First-principles data

MgICl (space group P21/m) by r²SCAN+rVV10 shifted to the HSE06 gap -> direct absorption onset at α = 1 μm⁻¹ 5.05 eV, calculated blueshift of the absorption onset from the bandgap 0.38 eV, direct absorption onset at α = 10 μm⁻¹ 5.93 eV, α_dir(589 nm) 0.00 per μm, ideal solar cell efficiency for a 0.5 μm thick absorber with direct absorption only 0.0 %
monoclinic ScMoO4Cl (space group C2/m) by r²SCAN shifted to the HSE06 gap -> direct absorption onset at α = 1 μm⁻¹ 4.58 eV, calculated blueshift of the absorption onset from the bandgap 0.07 eV, direct absorption onset at α = 10 μm⁻¹ 4.91 eV, α_dir(589 nm) 0.00 per μm, ideal solar cell efficiency for a 0.5 μm thick absorber with direct absorption only 0.0 %
trigonal Sr3Al2WO9 (space group P-3m1) by r²SCAN shifted to the HSE06 gap -> direct absorption onset at α = 1 μm⁻¹ 3.80 eV, calculated blueshift of the absorption onset from the bandgap 0.30 eV, direct absorption onset at α = 10 μm⁻¹ 4.76 eV, α_dir(589 nm) 0.00 per μm, ideal solar cell efficiency for a 0.5 μm thick absorber with direct absorption only 0.3 %
triclinic C8H8INO4S (space group P-1) by r²SCAN+rVV10 shifted to the HSE06 gap -> direct absorption onset at α = 1 μm⁻¹ 4.50 eV, calculated blueshift of the absorption onset from the bandgap 0.04 eV, direct absorption onset at α = 10 μm⁻¹ 4.58 eV, α_dir(589 nm) 0.00 per μm, ideal solar cell efficiency for a 0.5 μm thick absorber with direct absorption only 0.0 %
orthorhombic Li2CaNb2O7 (space group Imm2) by r²SCAN shifted to the HSE06 gap -> direct absorption onset at α = 1 μm⁻¹ 4.59 eV, calculated blueshift of the absorption onset from the bandgap 0.82 eV, direct absorption onset at α = 10 μm⁻¹ 5.10 eV, α_dir(589 nm) 0.00 per μm, ideal solar cell efficiency for a 0.5 μm thick absorber with direct absorption only 0.0 %
BaSi2O4(OH)2·2H2O (space group P21/c) by r²SCAN shifted to the HSE06 gap -> direct absorption onset at α = 1 μm⁻¹ 7.41 eV, calculated blueshift of the absorption onset from the bandgap 0.39 eV, direct absorption onset at α = 10 μm⁻¹ 8.55 eV, α_dir(589 nm) 0.00 per μm, ideal solar cell efficiency for a 0.5 μm thick absorber with direct absorption only 0.0 %
monoclinic HgNp(PO4)2 (space group C2/m) by r²SCAN shifted to the HSE06 gap -> direct absorption onset at α = 1 μm⁻¹ 4.13 eV, calculated blueshift of the absorption onset from the bandgap 0.13 eV, direct absorption onset at α = 10 μm⁻¹ 5.92 eV, α_dir(589 nm) 0.00 per μm, ideal solar cell efficiency for a 0.5 μm thick absorber with direct absorption only 0.0 %
orthorhombic BaV2O5(SeO3) (space group Pnma) by r²SCAN shifted to the HSE06 gap -> direct absorption onset at α = 1 μm⁻¹ 3.38 eV, calculated blueshift of the absorption onset from the bandgap 0.13 eV, direct absorption onset at α = 10 μm⁻¹ 3.72 eV, α_dir(589 nm) 0.00 per μm, ideal solar cell efficiency for a 0.5 μm thick absorber with direct absorption only 1.8 %
tetragonal Li2CaMoF8 (space group I-4) by r²SCAN+U shifted to the HSE06 gap -> direct absorption onset at α = 1 μm⁻¹ 4.03 eV, calculated blueshift of the absorption onset from the bandgap 0.44 eV, direct absorption onset at α = 10 μm⁻¹ 4.06 eV, α_dir(589 nm) 0.00 per μm, ideal solar cell efficiency for a 0.5 μm thick absorber with direct absorption only 0.0 %
monoclinic barium yttrium tantalate (space group C2/m) by r²SCAN shifted to the HSE06 gap -> direct absorption onset at α = 1 μm⁻¹ 5.30 eV, calculated blueshift of the absorption onset from the bandgap 0.23 eV, direct absorption onset at α = 10 μm⁻¹ 5.57 eV, α_dir(589 nm) 0.00 per μm, ideal solar cell efficiency for a 0.5 μm thick absorber with direct absorption only 0.0 %
Li2SrTa2O7 (space group I4/mmm) by r²SCAN shifted to the HSE06 gap -> direct absorption onset at α = 1 μm⁻¹ 4.85 eV, calculated blueshift of the absorption onset from the bandgap 1.16 eV, direct absorption onset at α = 10 μm⁻¹ 5.01 eV, α_dir(589 nm) 0.00 per μm, ideal solar cell efficiency for a 0.5 μm thick absorber with direct absorption only 0.0 %
C7H5ClN4 (space group P-1) by r²SCAN+rVV10 shifted to the HSE06 gap -> direct absorption onset at α = 1 μm⁻¹ 4.12 eV, calculated blueshift of the absorption onset from the bandgap 0.17 eV, direct absorption onset at α = 10 μm⁻¹ 4.17 eV, α_dir(589 nm) 0.00 per μm, ideal solar cell efficiency for a 0.5 μm thick absorber with direct absorption only 0.0 %
monoclinic Ba2LaF7 (space group Cm) by r²SCAN shifted to the HSE06 gap -> direct absorption onset at α = 1 μm⁻¹ 8.28 eV, calculated blueshift of the absorption onset from the bandgap 0.02 eV, direct absorption onset at α = 10 μm⁻¹ 8.82 eV, α_dir(589 nm) 0.00 per μm, ideal solar cell efficiency for a 0.5 μm thick absorber with direct absorption only 0.0 %
rhombohedral Rb3VO3Se (space group R3c) by r²SCAN+rVV10 shifted to the HSE06 gap -> direct absorption onset at α = 1 μm⁻¹ 4.23 eV, calculated blueshift of the absorption onset from the bandgap 0.00 eV, direct absorption onset at α = 10 μm⁻¹ 4.31 eV, α_dir(589 nm) 0.00 per μm, ideal solar cell efficiency for a 0.5 μm thick absorber with direct absorption only 0.0 %
trigonal CsCaNpBr6 (space group P-31c) by r²SCAN+rVV10 shifted to the HSE06 gap -> direct absorption onset at α = 1 μm⁻¹ 5.04 eV, calculated blueshift of the absorption onset from the bandgap 1.24 eV, direct absorption onset at α = 10 μm⁻¹ 5.17 eV, α_dir(589 nm) 0.00 per μm, ideal solar cell efficiency for a 0.5 μm thick absorber with direct absorption only 0.1 %
monoclinic Ca2Mg(BO3)2 (space group C2/m) by r²SCAN shifted to the HSE06 gap -> direct absorption onset at α = 1 μm⁻¹ 7.03 eV, calculated blueshift of the absorption onset from the bandgap 0.77 eV, direct absorption onset at α = 10 μm⁻¹ 7.87 eV, α_dir(589 nm) 0.00 per μm, ideal solar cell efficiency for a 0.5 μm thick absorber with direct absorption only 0.0 %
tetragonal SrCaMg2F8 (space group I-4) by r²SCAN shifted to the HSE06 gap -> direct absorption onset at α = 1 μm⁻¹ 9.19 eV, calculated blueshift of the absorption onset from the bandgap 0.04 eV, direct absorption onset at α = 10 μm⁻¹ 9.74 eV, α_dir(589 nm) 0.00 per μm, ideal solar cell efficiency for a 0.5 μm thick absorber with direct absorption only 0.0 %
triclinic C16H16CuO4 (space group P-1) by r²SCAN+rVV10 shifted to the HSE06 gap -> direct absorption onset at α = 1 μm⁻¹ 3.76 eV, calculated blueshift of the absorption onset from the bandgap 0.33 eV, direct absorption onset at α = 10 μm⁻¹ 4.24 eV, α_dir(589 nm) 0.00 per μm, ideal solar cell efficiency for a 0.5 μm thick absorber with direct absorption only 0.3 %
monoclinic Sr3CuMnO6 (space group C2/c) by r²SCAN+U shifted to the HSE06 gap -> direct absorption onset at α = 1 μm⁻¹ 3.77 eV, calculated blueshift of the absorption onset from the bandgap 0.14 eV, direct absorption onset at α = 10 μm⁻¹ 3.77 eV, α_dir(589 nm) 0.00 per μm, ideal solar cell efficiency for a 0.5 μm thick absorber with direct absorption only 0.2 %
orthorhombic NaOH·H2O (space group Pbca) by r²SCAN+rVV10 shifted to the HSE06 gap -> direct absorption onset at α = 1 μm⁻¹ 6.32 eV, calculated blueshift of the absorption onset from the bandgap 0.06 eV, direct absorption onset at α = 10 μm⁻¹ 7.16 eV, α_dir(589 nm) 0.00 per μm, ideal solar cell efficiency for a 0.5 μm thick absorber with direct absorption only 0.0 %
triclinic C12H28Cl2CuN4O2 (space group P-1) by r²SCAN+rVV10 shifted to the HSE06 gap -> direct absorption onset at α = 1 μm⁻¹ 3.36 eV, calculated blueshift of the absorption onset from the bandgap 0.23 eV, direct absorption onset at α = 10 μm⁻¹ 5.48 eV, α_dir(589 nm) 0.00 per μm, ideal solar cell efficiency for a 0.5 μm thick absorber with direct absorption only 1.5 %
rhombohedral KAuCl2 (space group R-3m) by r²SCAN+rVV10 shifted to the HSE06 gap -> direct absorption onset at α = 1 μm⁻¹ 4.92 eV, calculated blueshift of the absorption onset from the bandgap 0.83 eV, direct absorption onset at α = 10 μm⁻¹ 6.15 eV, α_dir(589 nm) 0.00 per μm, ideal solar cell efficiency for a 0.5 μm thick absorber with direct absorption only 0.0 %
Mg30CrSnO32 (space group P4/mmm) by r²SCAN+U shifted to the HSE06 gap -> direct absorption onset at α = 1 μm⁻¹ 3.47 eV, calculated blueshift of the absorption onset from the bandgap 0.76 eV, direct absorption onset at α = 10 μm⁻¹ 3.65 eV, α_dir(589 nm) 0.00 per μm, ideal solar cell efficiency for a 0.5 μm thick absorber with direct absorption only 1.5 %
triclinic C12H9BrCl3NO (space group P-1) by r²SCAN+rVV10 shifted to the HSE06 gap -> direct absorption onset at α = 1 μm⁻¹ 4.41 eV, calculated blueshift of the absorption onset from the bandgap 0.03 eV, direct absorption onset at α = 10 μm⁻¹ 4.68 eV, α_dir(589 nm) 0.00 per μm, ideal solar cell efficiency for a 0.5 μm thick absorber with direct absorption only 0.0 %